HSE06 predicts that tetragonal LiSi<sub>2</sub>B in P4<sub>2</sub>/nmc, No. 137 has an optical permittivity ε<sub>opt</sub> of 13.7, a RI of 3.71, a birefringence of 0.224, a sub-bandgap reflectance of 0.331 and an electronic polarisability of 9.92 Å³ per formula unit.

r2SCAN and r2SCAN+rVV10 predicts that C2H10N2Nd2O16S4 in P-1 has an optical permittivity ε<sub>opt</sub> of 2.69, an ε<sub>ionic</sub> of 4.34, a RI of 1.64, a birefringence of 0.066, a sub-bandgap reflectance of 0.059 and an electronic polarisability of 31.7 Å³ per formula unit.

HSE06 predicts that hexagonal rubidium magnesium trifluoride in P6<sub>3</sub>/mmc, No. 194 has an optical permittivity ε<sub>opt</sub> of 2.06, a RI of 1.44, a birefringence of 0.002, a sub-bandgap reflectance of 0.032 and an electronic polarisability of 4.34 Å³ per formula unit.

r2SCAN predicts that La2B8O15 in P2/c has an optical permittivity ε<sub>opt</sub> of 3.41, a wavenumber of the lowest optical phonon at the Γ point of 79 cm^-1 and a frequency of the highest optical mode at the Γ point (LO–TO splitting included) of 1345 cm^-1.

r2SCAN and r2SCAN+rVV10 predicts that tetragonal Cu<sub>4</sub>ZrTe<sub>4</sub> in I-42m, No. 121 has an optical permittivity ε<sub>opt</sub> of 10.4, an ε<sub>ionic</sub> of 0.59, a RI of 3.22, a birefringence of 0.047, a sub-bandgap reflectance of 0.276 and an electronic polarisability of 39.7 Å³ per formula unit.

r2SCAN and r2SCAN+rVV10 predicts that monoclinic Sr<sub>6</sub>Te<sub>5</sub>Se in C2/m, No. 12 has an optical permittivity ε<sub>opt</sub> of 5.28, an ε<sub>ionic</sub> of 5.12, a RI of 2.30, a birefringence of 0.001, a sub-bandgap reflectance of 0.155 and an electronic polarisability of 60.5 Å³ per formula unit.

r2SCAN and r2SCAN+rVV10 predicts that tetragonal Mg<sub>2</sub>HgZn<sub>2</sub>Se<sub>5</sub> in I-4m2, No. 119 has an optical permittivity ε<sub>opt</sub> of 6.04, an ε<sub>ionic</sub> of 4.55, a RI of 2.46, a birefringence of 0.085, a sub-bandgap reflectance of 0.178 and an electronic polarisability of 37.5 Å³ per formula unit.

r2SCAN+U and HSE06 predicts that monoclinic cobalt(III) fluoride in C2/c, No. 15 has an optical permittivity ε<sub>opt</sub> of 2.94, an ε<sub>ionic</sub> of 5.50, a RI of 1.71, a birefringence of 0.067, a sub-bandgap reflectance of 0.069 and an electronic polarisability of 4.49 Å³ per formula unit. Experimentally, CoF3 (R-3c) has a refractive index of 1.726 (at 589 nm, along c).

r2SCAN gives monoclinic Zn<sub>2</sub>Sn<sub>3</sub>O<sub>8</sub> in C2/m, No. 12 an optical permittivity ε<sub>opt</sub> of 3.94, an ε<sub>ionic</sub> of 7.76, a RI of 1.98, a birefringence of 0.129, a sub-bandgap reflectance of 0.109 and an electronic polarisability of 19.0 Å³ per formula unit.

HSE06 gives orthorhombic Th<sub>2</sub>S<sub>5</sub> in Pbcn, No. 60 an optical permittivity ε<sub>opt</sub> of 9.26, a RI of 3.04, a birefringence of 0.447, a sub-bandgap reflectance of 0.255 and an electronic polarisability of 26.3 Å³ per formula unit.

HSE06 gives monoclinic AgCdInS<sub>3</sub> in Cm, No. 8 an optical permittivity ε<sub>opt</sub> of 5.68, a RI of 2.38, a birefringence of 0.017, a sub-bandgap reflectance of 0.167 and an electronic polarisability of 21.4 Å³ per formula unit.

r2SCAN gives cubic BiIrTe in P2<sub>1</sub>3, No. 198 an optical permittivity ε<sub>opt</sub> of 23.4, an ε<sub>ionic</sub> of 7.41, a RI of 4.83, a birefringence of 0.000, a sub-bandgap reflectance of 0.432 and an electronic polarisability of 14.9 Å³ per formula unit.